First-principles data

We ran DFT-r2SCAN on Sn<sub>2</sub>Ir<sub>2</sub>Sr in P4/nmm and found that its bulk modulus B is 116 GPa. We ran DFT-r2SCAN on Ni<sub>3</sub>Co<sub>3</sub>FeB<sub>3</sub> in P6<sub>3</sub>mc and found that its bulk modulus B is 237 GPa. We ran r2SCAN+rVV10 on Bi<sub>3</sub>Mg<sub>3</sub>La in R-3 and found that its bulk modulus B is 37 GPa. When C4H5LiO2 in C2/c is calculated with r2SCAN+rVV10, the bulk modulus B is 17 GPa. When Co<sub>20</sub>CrTa<sub>2</sub>B<sub>6</sub> in Fm-3m is calculated with DFT-r2SCAN, the bulk modulus B is 236 GPa. We ran DFT-PBE on rhenium tetraboride in P6<sub>3</sub>/mmc and found that its bulk modulus B is 310 GPa. When Al<sub>2</sub>AgLiSe<sub>4</sub> in I-4 is calculated with r2SCAN+rVV10, the bulk modulus B is 51 GPa. We ran DFT-PBEsol on GaAg<sub>3</sub>Pd<sub>4</sub> in I4/mmm and found that its bulk modulus B is 160 GPa. When NbTi<sub>4</sub>Se<sub>8</sub> in P-3m1 is calculated with DFT-r2SCAN, the bulk modulus B is 59 GPa. We ran DFT-r2SCAN on SrSc2MgAu4 in R-3m and found that its bulk modulus B is 59 GPa. When InPtTi<sub>6</sub> in Pm-3 is calculated with MACE-MPA-0 (machine-learned potential), the bulk modulus B is 145 GPa. We ran DFT-r2SCAN on VIn<sub>3</sub>Mg<sub>2</sub>S<sub>8</sub> in R-3m and found that its bulk modulus B is 75 GPa. When NbTaHf in I4mm is calculated with DFT-r2SCAN, the bulk modulus B is 145 GPa. When Sn<sub>2</sub>In<sub>4</sub>Sr<sub>3</sub> in C2/m is calculated with DFT-r2SCAN, the bulk modulus B is 36 GPa. We ran DFT-r2SCAN on BiMg<sub>3</sub>N in P6<sub>3</sub>/mmc and found that its bulk modulus B is 75 GPa. When KBi(C<sub>2</sub>O<sub>4</sub>)<sub>2</sub>·5H<sub>2</sub>O in Fdd2 is calculated with r2SCAN+rVV10, the bulk modulus B is 40 GPa.